Computed values

At the r2SCAN meta-GGA level, Cs4TlAg3F12 [#229] shows a volume per atom of 18 Å^3/atom.

According to r2SCAN meta-GGA, Si(001) with an Er3Si5 overlayer, with interfacial Sb has a γ_int of 0.91 J/m².

According to HSE06 hybrid DFT, CuZnAs [P63mc] has a volume per atom of 18 Å^3/atom.

At the r2SCAN with HSE06 band edges level, interstitial O (O_{i}) in Sm(IO3)3 [#14] (remark: further charges may be stable) shows a number of unpaired electrons per defect of charge +2 of 2, a number of unpaired electrons per defect of charge 0 of 0.00 and a number of unpaired electrons per defect of charge -2 of 0.00.

According to r2SCAN+U shifted to the HSE06 gap, Fe2(PO4)Cl [C2/c] has a refractive index in the long-wavelength limit of 1.78, a high-frequency relative permittivity of 3.18, a n at 589 nm of 1.81, an optical birefringence (λ → ∞) of 0.056, a double refraction for 589 nm light of 0.062 and an Abbe number of 39.

According to r2SCAN meta-GGA, Y8As3PS4 [#166] has a bulk modulus B0 of 89 GPa.

According to r2SCAN meta-GGA, Fe5Pt6Al [#65] has a saturation magnetization of 1.24 T and a spin polarisation at the Fermi level of -51 %.

At the MACE-MPA-0 (machine-learned potential) level, Ag2GaBiGeO6 [#5] shows a volume per atom of 15 Å^3/atom.

At the r2SCAN meta-GGA level, the Ge4Si5O18 (203) surface [#5] shows a specific surface energy of 1.1 J/m².

At the r2SCAN meta-GGA level, HfTiAsP [#164] shows an occupied As 4p band center relative to the Fermi level of -3.49 eV, an electron occupation of the 3p subshell per phosphorus atom of 3.8 and an occupied P 3p band center relative to the Fermi level of -4.35 eV.

According to r2SCAN+U, Sr2NiO3Cl [#129] has a Ni–O nearest-neighbor distance of 1.91 angstrom, a Sr–O nearest-neighbor distance of 2.45 angstrom and a Sr–Cl nearest-neighbor distance of 2.98 angstrom.

According to r2SCANh, Ba3Ta4O12 [Im-3m] has a ρ of 8.39 g/cc and a ΔE vs. competing phases of 38 meV/atom.

At the r2SCAN meta-GGA level, Nd2Co7B3 [#191] shows a formation energy from the elements of -0.2 eV/atom.

According to HSE06 hybrid DFT, the Ti–O complex (TiAl–ON) in AlN has a binding energy of the complex (O_{N}^+1 + Ti_{Al}^+1 → (O_{N}-Ti_{Al})^+2, energy cost of separating the pair) of -0.76 eV, a binding energy of the complex (O_{N}^+1 + Ti_{Al}^0 → (O_{N}-Ti_{Al})^+1, energy cost of separating the pair) of 0.30 eV, a binding energy of the complex (O_{N}^+1 + Ti_{Al}^-1 → (O_{N}-Ti_{Al})^0, energy cost of separating the pair) of 1.21 eV and a binding energy of the complex (O_{N}^0 + Ti_{Al}^-1 → (O_{N}-Ti_{Al})^-1, energy cost of separating the pair) of 1.23 eV.

At the r2SCAN+rVV10 with HSE06 band edges level, P21/m V2O5(001) on C2/m HgCdO2(100) shows a VBM of V2O5 relative to HgCdO2 of -1.90 eV and a CBM of V2O5 relative to HgCdO2 of -0.91 eV.

At the r2SCAN meta-GGA level, ScCoAs [P-62m] shows an electron occupation of the 4p subshell per arsenic atom of 4.0 and an occupied As 4p band center relative to the Fermi level of -4.48 eV.

At the r2SCAN+rVV10 level, P-6m2 WN(10-10) on Pnma YAlO3(100) (remark: this method failed a lab check: work of separation) shows a work of separation (WoS) of 1.59 J/m².

At the r2SCAN meta-GGA level, MgZn7Ga12 [#148] shows a formation energy from the elements of 0.1 eV/atom.

According to r2SCAN meta-GGA, BaMnRhAs2 [#119] has a shear modulus G of 31.6 GPa, a Young's modulus E of 81.5 GPa, a Poisson's ratio ν of 0.29, a ρ of 6.78 g/cc, a bulk modulus of elasticity of 65.0 GPa and a universal anisotropy factor AU of 0.48.

At the r2SCAN meta-GGA level, V2Cr3Ge [#194] shows a DOS(EF) of 0.37 per eV per atom.

At the r2SCAN meta-GGA level, TiMnCoGe [#216] shows a dE_g/dP of 4.0 meV/GPa, a calculated band gap volume deformation potential of -0.88 eV, a calculated slope of the minimum direct gap vs. ln(V/V0) of -0.32 eV and a bulk modulus of elasticity of 221 GPa.

At the r2SCAN+rVV10 with HSE06 band edges level, a S antisite on the As site (SAs) in CdInAsS [#160] shows a transition level ε(+1/0) measured from the VBM of 0.91 eV and a transition level ε(+1/0) measured down from the CBM of 0.01 eV.

At the r2SCAN meta-GGA level, the orthorhombic KCdF3 (100) surface (terminated by 2 F, with K beneath) shows an occupied surface-state level above the bulk VBM of 0.17 eV and an azimuthally averaged tensile surface stress of 0.1 N/m.

At the SevenNet-l3i5 (machine-learned potential) level, RbCrS2 [#160] (-1% biaxial strain in the (10-10) plane) (remark: without LO-TO splitting) shows a highest optical phonon frequency at Γ of 296 cm^-1.

At the r2SCAN meta-GGA level, NiRh4Pt3 [#139] shows an ε″ (interband, 3 eV) of 14 and an ε″ (interband, 5 eV) of 4.6.

At the r2SCAN meta-GGA level, CoPtRh3Al3 [#99] shows a volume per atom of 13 Å^3/atom.

According to HSE06 hybrid DFT, Cu3RhF8 [C222] has a calculated spin-resolved band gap (one channel) of 4.30 eV.

According to r2SCAN meta-GGA, Sc2O3 [#167] has an EFG tensor eigenvalue Vzz for Sc of 1.92 ×10²¹ V/m², a η of the EFG at Sc of 0.00, a magnitude of the Sc quadrupole coupling constant of 10.2 MHz, a highest-frequency Sc NQR line of 2.19 MHz, an EFG tensor eigenvalue Vzz for O of -1.41 ×10²¹ V/m² and a η of the EFG at O of 0.14.

At the r2SCAN meta-GGA level, CaCu2O4 [#69] shows a net magnetization of 0.0 μB/atom.

At the r2SCAN meta-GGA level, PrV2O6(IO3) [Pbcm] shows an I a-axis RMS displacement at 298 K of 0.075 angstrom, an rms displacement of I along the b axis at 298 K of 0.091 angstrom, an rms thermal displacement of I atoms parallel to c at 298 K of 0.074 angstrom, an O a-axis RMS displacement at 298 K of 0.107 angstrom, an rms displacement of O along the b axis at 298 K of 0.120 angstrom and an rms thermal displacement of O atoms parallel to c at 298 K of 0.103 angstrom.

At the r2SCAN with spin–orbit coupling level, holes in CuCd2GaS4 [Cm] (remark: The undoped crystal's own electrons and holes change the coefficient by 10 μV/K or more up to 10¹⁸ per cm³ at 300 K, up to 10¹⁹ at 600 K and up to 10²⁰ at 900 K, and the second set's often at heavier doping and lower temperature too. Those values, of which some even have their sign reversed, hang on the gap, and on giving electrons and holes the same relaxation time. r2SCAN usually makes a gap too narrow. HSE06 gives these bands a gap of 1.13 eV) shows a Seebeck coefficient S at T = 300 K and doping concentration 1e+18 cm⁻³ of 557 uV/K, a Seebeck coefficient S at T = 300 K and doping concentration 1e+19 cm⁻³ of 389 uV/K, a Seebeck coefficient S at T = 300 K and doping concentration 1e+20 cm⁻³ of 199 uV/K and a Seebeck coefficient S at T = 300 K and doping concentration 1e+21 cm⁻³ of 58 uV/K.

According to r2SCAN+rVV10, I-42d CuGaS2(101) covered by R-3m Ba3Nb2O8(01-12) has a work of separation (WoS) of 0.904 J/m², a minimum distance across the interface d_min of 1.84 angstrom and a dipole potential step across the interface of -1.69 eV.